the study of a defect in HSE06 (with r2SCAN's lattice and size correction) gives the point defect Cu(Zn) in monoclinic magnesium zinc selenide MgZn2Se3 (space group Cc) a HSE06 acceptor ionisation energy of the defect, measured from the top of the valence band of 0.90 eV and a HSE06 ionization energy of the deepest defect level, measured from the nearer band edge of 0.90 eV.